{"formula": "YMgPt2Zn2", "sg": "No. 164", "xc": "DFT-r2SCAN", "color coordinate L*": 83, "a* value": -4, "yellowness (b*)": 13, "CIELAB chroma": 14}
{"formula": "InGa3PSb3", "sg": "P1", "case": "(010) surface, 10.7 Å film", "xc": "SCAN+rVV10", "surface electron affinity (EA) [eV]": 4.13}
{"formula": "K3GdAs2S8", "sg": "C2/c", "xc": "r2SCAN+rVV10", "remark": "without LO-TO splitting", "maximum zone-center phonon frequency (no LO-TO splitting) [1/cm]": 456}
{"formula": "KMnMo2O8", "sg": "P-1", "xc": "r2SCAN+U shifted to the HSE06 gap", "principal refractive index at 589 nm (axis inclined 44° to c)": 1.92, "index of refraction at 589 nm along a principal axis tilted 35° from a": 1.96, "principal refractive index at 589 nm (50° from b)": 1.99}
{"formula": "BaIrZnIn2", "sg": "No. 123", "xc": "DFT-r2SCAN", "remark": "metallic, and in good metals electrons carry most of the heat", "bulk/shear modulus ratio": 2.14, "longitudinal speed of sound [km/s]": 3.85, "shear wave velocity [km/s]": 2.06, "mean sound velocity vm [km/s]": 2.31, "θ_Debye [K]": 230, "κL,min [W/m·K]": 0.50}
{"formula": "perovskite strontium hafnium sulfide", "sg": "No. 62", "case": "interstitial S (S_i), in the growth that favours it most", "xc": "r2SCAN with HSE06 band edges", "remark": "further charges may be stable", "defect formation energy of the +4 charge state for EF at the valence band edge [eV]": -0.46, "defect formation energy of the +3 charge state for EF at the valence band edge [eV]": -0.15, "defect formation energy of the +2 charge state for EF at the valence band edge [eV]": 0.00, "defect formation energy of the +1 charge state for EF at the valence band edge [eV]": 0.82, "defect formation energy of the 0 charge state for EF at the valence band edge [eV]": 1.25, "defect formation energy of the -1 charge state for EF at the valence band edge [eV]": 3.92}
{"formula": "Be4As2S", "sg": "No. 156", "xc": "r2SCAN+rVV10", "magnetic moment [μB/atom]": 0.00}
{"formula": "Ca3MgSc3Se8", "sg": "No. 166", "xc": "DFT-r2SCAN", "volume-normalized absorption cross section of a small nanosphere in water (400–700 nm) [μm²/μm³]": 1.6, "volume-normalized absorption cross section of a small nanosphere in water (700–1350 nm) [μm²/μm³]": 2.3}
{"formula": "Y3Sc", "sg": "No. 194", "xc": "DFT-r2SCAN", "magnetic moment [μB/atom]": 0.69}
{"formula": "K3Ho3PaS8", "sg": "No. 166", "xc": "r2SCAN+rVV10", "ab-plane effective electron mass [m0]": 0.84, "effective mass of electrons along the crystallographic c axis [m0]": 0.88}
{"formula": "BiCu3S3", "sg": "P212121", "case": "N on S's site, site 4a at 0.1 0.83 0.06, in the growth that favours it most", "xc": "r2SCAN with HSE06 band edges", "defect formation energy of the +1 charge state for EF at the valence band edge [eV]": 3.71, "defect formation energy of the 0 charge state for EF at the valence band edge [eV]": 2.75, "defect formation energy of the -1 charge state for EF at the valence band edge [eV]": 3.51}
{"formula": "BaCu4S3", "sg": "Cmcm", "xc": "DFT-r2SCAN", "enthalpy of formation [eV per atom]": -0.79}
{"formula": "Y2CdSe4", "sg": "No. 74", "xc": "r2SCAN+rVV10", "G [GPa]": 28, "Young's modulus (Y) [GPa]": 71}
{"formula": "CaFe4O6", "sg": "Cmcm", "xc": "r2SCAN+U", "one-dimensional rms displacement of Ca atoms at 0 K [Å]": 0.047, "one-dimensional rms displacement of Fe atoms at 0 K [Å]": 0.041, "one-dimensional rms displacement of O atoms at 0 K [Å]": 0.056}
{"formula": "Nb3WC2N2", "sg": "No. 156", "xc": "WC", "average volume per atom [Å^3/atom]": 10.5}
{"formula": "NbMoVCrC2", "sg": "No. 99", "xc": "DFT-r2SCAN", "remark": "without LO-TO splitting", "maximum zone-center phonon frequency (no LO-TO splitting) [1/cm]": 696}
{"formula": "K3Cl2Br", "sg": "No. 164", "xc": "DFT-PBEsol", "remark": "doubtful", "hole effective mass (harmonic mean over directions) [m0]": 1.943}
{"formula": "Bi4GeS7", "sg": "P-3m1", "xc": "the Bethe-Salpeter equation for an X-ray absorption spectrum (on r2SCAN's bands)", "σ_abs at the first S K-edge XAS peak (BSE) [Mb]": 0.44}
{"formula": "Sc3IrO6", "sg": "R-3", "xc": "DFT-r2SCAN", "magnetic moment [μB/atom]": 0.00}
{"formula": "SrIn2PbCl6", "sg": "R3", "xc": "PET-MAD-S 1.6 (machine-learned potential)", "remark": "without LO-TO splitting", "maximum zone-center phonon frequency (no LO-TO splitting) [1/cm]": 240}
{"formula": "TlHgF3", "sg": "Pm-3m", "xc": "DFT-HSE06", "threshold energy for strong absorption (10 per micrometer) [eV]": 5.218, "R(589 nm) [%]": 7.258, "refractive index at 589 nm": 1.738, "k at 589 nm": 0.000, "refractive index at 193 nm": 1.714, "k at 193 nm": 0.612}
{"formula": "YPd2Sn", "sg": "No. 194", "xc": "DFT-r2SCAN", "450 nm reflectance [%]": 35, "550 nm reflectance [%]": 25, "633 nm reflectance [%]": 61, "650 nm reflectance [%]": 64}
{"formula": "La3CoGaS7", "sg": "No. 173", "xc": "DFT-r2SCAN", "magnetic moment [μB/atom]": 0.00}
{"formula": "Cs2PdSeS", "sg": "No. 44", "xc": "r2SCAN+rVV10 shifted to the HSE06 gap", "RI at 589 nm (along a)": 3.01, "refractive index nb at 589 nm": 2.14, "nc(589 nm)": 2.50}